Calculated properties

According to r2SCAN, CsCdTlCl6 [P312] has a volume of the unit cell of 314.5 Å³ and a number of formula units Z of 1.
At the MACE-MPA-0 (machine-learned potential) level, EuSrTi2O6 [I-42m] shows a volume of the conventional unit cell of 244.6 Å³, a number of atoms in the cell of 20 and a volume per atom of 12.23 Å³.
At the MACE-MPA-0 (machine-learned potential) level, MnNi4Si2Ge4 [I-42m] shows a volume of the conventional unit cell (Z = 2) of 322.4 Å³.
At the r2SCAN+U level, LiNiPO4 [Pnma] shows a cell volume V of 274.7 Å³ and a number of formula units Z of 4.
According to LDA, MgZnO2 [P4/mmm] has a unit cell volume of 36.95 Å³ and a number of formula units Z of 1.
At the r2SCAN level, Th2Ir2Pt4Ga [C2] shows a unit cell volume (Z = 2) of 336.1 Å³ and a volume per atom of 18.67 Å³.
At the r2SCAN level, LaDy5Al6O18 [Pmc2_1] shows a volume of the unit cell of 616.8 Å³, a number of atoms in the cell of 60 and a volume per atom of 10.28 Å³.
At the PBEsol level, Fe3Ni2 [Fmmm] shows a volume of the conventional unit cell (Z = 4) of 216.5 Å³.
At the MACE-MPA-0 (machine-learned potential) level, CdHg2Zn3S6 [Cm] shows a volume of the unit cell of 560.9 Å³ and a number of atoms in the cell of 24.
According to PET-OMat-S (machine-learned potential), Mg2Hf2Ti [I4/mmm] has a unit cell volume (10 atoms) of 212.5 Å³ and a volume per atom of 21.25 Å³.
According to r2SCAN, Na2Ga3H11 [Pm] has a cell volume V of 221.6 Å³, a number of formula units Z of 1 and a volume per atom of 13.85 Å³.
At the PBE level, Cu2GaInS4 [I-4] shows a unit cell volume of 328.0 Å³ and a number of atoms in the cell of 16.
At the PBE+U level, Bi3NiO6 [P31c] shows a volume of the conventional unit cell (Z = 2) of 327.0 Å³ and a volume per atom of 16.35 Å³.
According to r2SCAN, AgNO3 [P2_12_12] has a unit cell volume of 131.6 Å³ and a number of atoms in the cell of 10.
According to HSE06+D3(BJ), In2SeS [P2/m] has a unit cell volume (8 atoms) of 215.4 Å³.
According to r2SCAN, CaTi4SiN3 [P4/nmm] has a volume of the unit cell of 488.2 Å³, a number of atoms in the cell of 36 and a volume per atom of 13.56 Å³.